[the RPA on the volume (on r2SCAN's orbitals)] KZn2(HPO4)(PO4) [No. 2]: V0 (RPA) = 14.29 A^3/atom